DFT results

formula, symmetry, case, functional, remark, result
CoRu2Sb, P4/mmm, -, v2-sregTM, not the ground state, density of states within about 0.4 eV of the Fermi level 1.010 states/eV per atom; spin polarisation near the Fermi level -18.07 %; largest spin moment on one atom 1.920 μB
MnPb₂, I4/mcm, -, optPBE-vdW, not the ground state, density of states within about 0.4 eV of the Fermi level 0.771 states/eV per atom; spin polarisation near the Fermi level -25.65 %; largest spin moment on one atom 3.123 μB
InB₂N₂P, P3m1, -, DFT (LDA), -, density of states within about 0.4 eV of the Fermi level 0.212 states/eV per atom
MoSeTe, Pm, biaxially strained by -0.5% in the (001) plane, rev-vdW-DF2, -, "density of states within about 0.4 eV of the Fermi level 0.330 states/eV per atom; energy relative to the unstrained cell 0.558 meV/atom; mean in-plane stress, positive in tension -0.753 GPa"
RuRh₂NiAl₄, Amm2, "V_Al⁰ (site 1 of 2), 32-atom host supercell", DFT-r2SCAN, -, density of states within about 0.4 eV of the Fermi level 0.205 states/eV per atom
Hf₄Nb₂C₃N₃, P2/m, -, r2SCAN+SOC, -, density of states within about 0.4 eV of the Fermi level 0.267 states/eV per atom
Pt₇Ni₄, P1̄, -, OFR2, -, density of states within about 0.4 eV of the Fermi level 1.349 states/eV per atom; spin polarisation near the Fermi level -38.12 %; largest spin moment on one atom 0.828 μB
HfZrV₆Ge₄, Amm2, biaxially strained by -1.2% in the (001) plane, HISS, "doubtful: the average over energy may be far from the value at the Fermi level itself, and can even change the other way", density of states within about 0.4 eV of the Fermi level 0.252 states/eV per atom
CaMgSc₄In₆, C2/m, -, DFT-PBEsol, -, density of states within about 0.4 eV of the Fermi level 0.703 states/eV per atom; shear modulus (Hill average) 31.12 GPa; Young's modulus (Hill average) 79.82 GPa; highest zone-centre vibration of the computed cell 241.4 cm⁻¹; energy of mixing from MgSc2In3 and CaSc2In3 in the Cmmm structure 14.13 meV/atom; Poisson's ratio (Hill average) 0.282
La₉In₃N₂, P3̄m1, "O_N, 1 out of 4", DFT-HSE06, -, density of states within about 0.4 eV of the Fermi level 0.599 states/eV per atom
Ca₂Rh₂SiGeN₂, P2₁/m, "SL with (m, n) = (2, 2)", DFT-r2SCAN, -, density of states within about 0.4 eV of the Fermi level 0.192 states/eV per atom
Mg₃La₂Cu, Pmm2, -, DFT-HSE06, -, density of states within about 0.4 eV of the Fermi level 0.683 states/eV per atom
TiNb₃CN₃, Pm3̄m, "V_C⁰, 32-atom host supercell", DFT-r2SCAN, -, density of states within about 0.4 eV of the Fermi level 0.437 states/eV per atom
Ag₅F₆, C2/m, "V_Ag⁰ (site 2 of 3), 33-atom host supercell", DFT-HSE06, -, density of states within about 0.4 eV of the Fermi level 0.283 states/eV per atom
Hf₂Nb₂S₅Te₃, Pm, -, rVV10, -, density of states within about 0.4 eV of the Fermi level 0.527 states/eV per atom
Hf₅Ti₂C₇, C2/m, "N_C (site 2 of 4), 1 out of 21", HSE12s, -, density of states within about 0.4 eV of the Fermi level 0.095 states/eV per atom
NiCu₃, I4/mmm, -, DFT-HSE06, -, density of states within about 0.4 eV of the Fermi level 0.284 states/eV per atom
VWB₂, Imm2, -, DFT-r2SCAN, -, density of states within about 0.4 eV of the Fermi level 0.461 states/eV per atom
Cd₃SeTe₂, P3̄m1, -, DFT-r2SCAN, -, density of states within about 0.4 eV of the Fermi level 0.288 states/eV per atom
IrAl2, Fm-3m, -, BEEF-vdW, -, density of states within about 0.4 eV of the Fermi level 0.429 states/eV per atom
TiNiAl₄, P1̄, -, HSE12, -, density of states within about 0.4 eV of the Fermi level 0.329 states/eV per atom
Nb₃GeO₆, P6₃22, biaxially strained by +1.6% in the (0001) plane, MS2, -, density of states within about 0.4 eV of the Fermi level 0.429 states/eV per atom
Y₈CP₃Se₃, R3̄m, "Zr_Y (6-fold site), 1 out of 16", optB88-vdW, -, density of states within about 0.4 eV of the Fermi level 0.490 states/eV per atom
VFe₂S₄, Cm, -, PBEsol+SOC, "doubtful: a missing or small moment may come from starting with too little spin, or none", density of states within about 0.4 eV of the Fermi level 0.739 states/eV per atom